Within r2SCAN meta-GGA, MgGaScSe2Te2 in C2 (cell parameters taken from MgGaAlSe2Te2) is found to have a lowest optical phonon at the zone centre (negative if imaginary) of 54.10 cm⁻¹, a mean electronic relative permittivity of 6.806 and a long-wavelength refractive index (mean over directions) of 2.609.

The Mössbauer hyperfine parameters of 119Sn in Rb3Ca2SnCl9 in P-3m1 was studied in r2SCAN+rVV10, where its isomer shift against CaSnO3 or SnO2 (Sn) equals 4.44 mm/s, its quadrupole splitting (Sn) equals 0.02 mm/s, its field gradient Vzz (Sn) equals -0.199 ×10²¹ V/m² and its field gradient's asymmetry (Sn) equals 0.00.

Ni6Zn2C in P4/mmm was studied in HSE06 hybrid DFT, where its sizes of the largest moments within atomic spheres (Ni) equals 0.68 μB.

Cs2Cu3CrF12 in R-3m was studied in r2SCAN+U, where its energy of formation equals -2.44 eV/atom.

Mg4Au5Sn in P4/mmm was studied in r2SCAN meta-GGA, where its width of hyperbolic range equals 0.00 eV and its mean interband ε2 from 800 to 2500 nm equals 62.

SrAc2S4 in I-42d was studied in HSE06 hybrid DFT, where its theoretical band gap equals 3.38 eV.

Within HSE06 hybrid DFT, phosphorus replacing nitrogen in beta-trigermanium tetranitride in P63/m (Wyckoff site 6h, x = 0.33, y = 0.3, z = 0.25) is found to have a transition level above valence band (+1/0) of 0.95 eV and a transition level below conduction band (+1/0) of 2.76 eV.

Within r2SCAN meta-GGA, a (001) slab of LiGdCl4 in I41/a (terminated by 2 Cl, with LiGd beneath) is found to have a moment within spheres of topmost atoms (Gd) of 6.94 μB.

Nb2OTe4Cl10 in P-1 was studied in r2SCAN+rVV10, where its electrons per atom (filled shells, Te 5p) equals 3.6, its band centre from the valence band top (filled shells, Te 5p) equals -2.13 eV, its electrons per atom (filled shells, Cl 3p) equals 5.4 and its band centre from the valence band top (filled shells, Cl 3p) equals -2.14 eV.

A complex of germanium replacing gallium and carbon replacing oxygen in β-gallium sesquioxide in C2/m was studied in PBE0, where its binding energy (positive if they attract) (C_O(0) + Ge_Ga(+1) → C_O–Ge_Ga(+1)) equals 0.52 eV, its binding energy (positive if they attract) (C_O(-1) + Ge_Ga(+1) → C_O–Ge_Ga(0)) equals 1.15 eV and its binding energy (positive if they attract) (C_O(-2) + Ge_Ga(+1) → C_O–Ge_Ga(-1)) equals 1.70 eV.

Within r2SCAN meta-GGA, Mo3VS6Se2 in P3m1 is found to have a density of states within about 0.4 eV of the Fermi level of 0.125 states/eV per atom, a spin polarisation near the Fermi level of -40.70 % and a largest spin moment on one atom of 0.944 μB.

PtAu2Sn2Ge2 in C2/m was studied in r2SCAN meta-GGA, where its states at the Fermi level per eV per atom of its element (Pt 5d) equals 0.17, its states at the Fermi level per eV per atom of its element (Au 5d) equals 0.10, its states at the Fermi level per eV per atom of its element (Sn 5s) equals 0.094, its states at the Fermi level per eV per atom of its element (Sn 5p) equals 0.34, its states at the Fermi level per eV per atom of its element (Ge 4s) equals 0.056 and its states at the Fermi level per eV per atom of its element (Ge 4p) equals 0.33.

Within r2SCAN meta-GGA, AgMnSe2 in R3m is found to have a net moment of 1.00 μB/atom.

Within r2SCAN+rVV10, amorphous Al19.7B17.1Si7O30.4N25.9 (remark: a learned potential made the glass) is found to have an electronic dielectric constant of 3.19 and a static dielectric constant of 7.36.

Holes in Sn4GeTe5 in I4 was studied in r2SCAN + spin-orbit coupling (remark: The undoped crystal's own electrons and holes change the coefficient by 10 μV/K or more up to 10¹⁹ per cm³ at 600 K and up to 10²⁰ at 900 K, and the second set's often at heavier doping and lower temperature too. Those values hang on the gap, and on giving electrons and holes the same relaxation time. r2SCAN usually makes a gap too narrow. HSE06 gives these bands a gap of 0.35 eV), where its Seebeck coefficient at 300 K (doping 1e+18 per cm³) equals 374 μV/K, its Seebeck coefficient at 300 K (doping 1e+19 per cm³) equals 201 μV/K, its Seebeck coefficient at 300 K (doping 1e+20 per cm³) equals 98 μV/K and its Seebeck coefficient at 300 K (doping 1e+21 per cm³) equals 32 μV/K.

Within PET-MAD-S 1.6 (machine-learned potential), Ag2HgSiSe2Te2 in Pm is found to have a bulk modulus of 42 GPa.